We ran HSE06 hybrid DFT on MnSO4 (manganous sulfate) (space group Pmn2_1, No. 31) and found that its calculated lowest direct bandgap is 6.37 eV and its ρ is 3.56 g/cm3. Measurements on MnSO4 (α, Cmcm) find a density of 3.47 g/cm³ (X-ray density, from lattice constants).
When CaSiO4H3Cl (space group P3, No. 143) is calculated with r2SCAN+rVV10, the calculated lowest direct bandgap is 5.44 eV.
We ran r2SCAN+U on CoF3 (space group Ccce) and found that its calculated lowest direct bandgap is 2.42 eV.
We ran r2SCAN+rVV10 on KGeBr3 (potassium germanium tribromide) (space group Cmcm, No. 63) and found that its calculated lowest direct bandgap is 2.42 eV.
We ran HSEsol on CsGeCl3 (cesium trichlorogermanate) (space group Pm, No. 6) and found that its calculated lowest direct bandgap is 4.71 eV, its ρ is 3.04 g/cm3 and its ΔE vs. competing phases is 6 meV/atom. In experiments on CsGeCl3 (hexagonal), the density is 3.15 g/cm³ (298 K).
We ran r2SCAN+rVV10 on Na2RuONBr5 (space group Pmn21) (no spin) and found that its calculated lowest direct bandgap is 2.01 eV.
When OsAsP (space group Pmn2_1, No. 31) is calculated with HSE06 hybrid DFT, the calculated lowest direct bandgap is 1.74 eV.
We ran HSE06 hybrid DFT on SmSI (space group Pmmn, No. 59) (remark: 4f levels left out) and found that its calculated lowest direct bandgap is 3.54 eV.